Simulation summary

CdMnI4 (100) [C2/m, No. 12] was studied in r2SCAN+rVV10, where its surface semilocal electron affinity equals 4.22 eV and its surface semilocal ionisation energy equals 6.05 eV.
ThTe2 [P-3m1, No. 164] (element: Te) was studied in r2SCAN+rVV10, where its energy of a vacancy of Te in a face equals 4.07 eV.
Within PBEsol+DMFT, VSn2O6 [P42/mnm, No. 136] (keeping the MoSn2O6 lattice) is found to have a largest lasting moment of a d shell in the paramagnet of 1.010 μB and a largest instantaneous moment of a d shell of 1.534 μB.
V3CrMn [Cmcm] was studied in r2SCAN, where its volume equals 12.5 Å³ per atom.
Within HSEsol, AgInTeSe [I212121, No. 24] is found to have a volume of 29.9 Å³ per atom.
BaPd4In2Sn [R-3m] was studied in r2SCAN, where its shear modulus equals 20.0 GPa, its Young's modulus equals 54.7 GPa, its Poisson ratio equals 0.37, its density equals 8.58 g/cm³, its hydrostatic bulk modulus equals 64.8 GPa and its universal anisotropy index equals 0.67.
MnGeO3 ilmenite (01-12) (O-terminated, with O and Mn beneath, from the bulk band edges) was studied in HSE06, where its surface electron affinity equals 2.84 eV.
TiMnPd6 [P4/mmm] was studied in r2SCAN (remark: metallic, and in good metals electrons carry most of the heat), where its bulk over shear modulus equals 2.66, its longitudinal sound speed equals 5.03 km/s, its transverse sound speed equals 2.51 km/s, its mean sound speed equals 2.82 km/s, its Debye temperature equals 342 K and its minimum lattice thermal conductivity equals 0.93 W/(m K).